Task: estimate the DFT (r2SCAN) result for Pt2AuSn6 in P-31m.
Answer: B0 79 GPa

Task: estimate the DFT (r2SCAN) result for Sr2BeSi2O7 in P-42_1m.
Answer: B0 113 GPa

Q: What does DFT (r2SCAN) give for Pd4Cu3Ga in I4/mmm?
A: The B0 is 175 GPa.

Task: estimate the DFT (r2SCAN) result for Zr2PtZn in Amm2.
Answer: B0 141 GPa

Task: estimate the MACE-MPA-0+D3(BJ) (machine-learned potential) result for Hg2Mg3ZnS4Se2 in Pm.
Answer: B0 56 GPa

Task: estimate the r²SCAN+U result for Mg6ZnCoO8 in P4/mmm.
Answer: B0 173 GPa

Task: estimate the hybrid DFT (HSE06) result for W4Cr in I4/m.
Answer: B0 318 GPa

Task: estimate the r²SCAN+U result for CaCrF4 in I4/mcm.
Answer: B0 85 GPa